CrIrO4 (space group I4_1md, No. 109) / r2SCAN+U / energy above hull 0.0 meV/atom / states at Fermi level 0.33 per eV per atom / unenhanced Sommerfeld coefficient 4.74 mJ/(mol K²) / density 8.37 g/cm³ / formation energy with spin-orbit coupling -1.605 eV/atom